Simulation summary

CdSnO3 (Pnma); DFT (PBEsol); unit cell volume: 244.0 Å³; number of atoms in the cell: 20; volume per atom: 12.20 Å³
MgGeBr6 (R3); PBE+D3(BJ); unit cell volume (hexagonal axes): 679.7 Å³; number of formula units Z: 3
Ra2BaCoO4(O2) (P-1); r2SCAN+U; unit cell volume: 365.6 Å³; number of atoms in the cell: 20; volume per atom: 18.28 Å³
Nb3CrRu2 (Cmmm); DFT (r2SCAN); unit cell volume (Z = 4): 369.1 Å³
Cd7STe6 (I-4m2); PET-OMat-S (machine-learned potential); unit cell volume (Z = 2): 972.5 Å³; volume per atom: 34.73 Å³
ScMnPt2 (I4/mmm); SevenNet-l3i5 (machine-learned potential); unit cell volume: 129.1 Å³; number of atoms in the cell: 8; volume per atom: 16.14 Å³
NaNbS6 (Cc); r2SCAN+rVV10; unit cell volume (Z = 4): 685.8 Å³
B3 AlP; PET-OMat-S (machine-learned potential); unit cell volume: 167.1 Å³; number of formula units Z: 4
Lu2MnO4 (P4/ncc); PBE+U; unit cell volume: 366.8 Å³; number of atoms in the cell: 28
Li3Al3Se4S2 (Pna21); r2SCANh; unit cell volume (48 atoms): 1056 Å³
La4PoTe3 (Pm-3m); hybrid DFT (HSE06); unit cell volume: 274.0 Å³; number of formula units Z: 1
AgLiHgSiTe4 (I-4); PBEsol+D3(BJ); unit cell volume: 467.9 Å³; number of atoms in the cell: 16; volume per atom: 29.24 Å³
Mo3GaC2 (P63/mmc); PET-OMAD-S (machine-learned potential); unit cell volume: 144.6 Å³; number of formula units Z: 2
Li2Cr3TiO8 (C2/m); hybrid DFT (HSE06); unit cell volume: 281.4 Å³; number of formula units Z: 2
In2AlGaS4 (Cm); r2SCAN+SOC; unit cell volume: 383.9 Å³; number of atoms in the cell: 16
Ge2SbGaTe5 (P3m1); rev-vdW-DF2; unit cell volume (9 atoms): 254.9 Å³
Zn3HgSe2Te2 (Amm2); DFT (r2SCAN); unit cell volume: 433.7 Å³; number of formula units Z: 2; volume per atom: 27.10 Å³
Sn2InSbSe5 (Cm); PET-OMat-S (machine-learned potential); unit cell volume: 516.1 Å³; number of atoms in the cell: 18
ScY3O6 (P-3m1); DFT (PBE); unit cell volume: 148.8 Å³; number of atoms in the cell: 10
MnCr (P4/nmm); MEAM (force field); unit cell volume: 48.81 Å³; number of formula units Z: 2; volume per atom: 12.20 Å³
SiGeS4 (P-3m1); rVV10; unit cell volume (12 atoms): 234.5 Å³
MgGeN2 (P3m1); DFT (LDA); unit cell volume (Z = 1): 46.58 Å³
TiMnFeAl (F-43m); DFT (PBEsol); unit cell volume (16 atoms): 197.9 Å³
Hf3Zr4 (P63/m); DFT (r2SCAN); unit cell volume (14 atoms): 322.3 Å³
ZnAl2Te4 (I-4); DFT (r2SCAN); unit cell volume: 434.7 Å³; number of formula units Z: 2; volume per atom: 31.05 Å³
TiTa2C2 (Immm); rMS-RPBEl; unit cell volume (10 atoms): 127.5 Å³
ZnSiN2 (P3m1); AM05; unit cell volume (4 atoms): 41.83 Å³
In3PS3 (Pmn21); r2SCAN+rVV10; unit cell volume (14 atoms): 367.2 Å³; volume per atom: 26.23 Å³
Ba3Mg9Zn2 (Immm); DFT (r2SCAN); unit cell volume: 839.2 Å³; number of formula units Z: 2
Hf2ZrS3Se3 (P3m1); MACE-MPA-0+D3(BJ) (machine-learned potential); unit cell volume: 207.9 Å³; number of formula units Z: 1
RhSbO4 (P-421m); DFT (r2SCAN); unit cell volume (Z = 2): 134.2 Å³; volume per atom: 11.18 Å³
LiHgCl3 (C2/m); HSE06+D3(BJ); unit cell volume (20 atoms): 478.9 Å³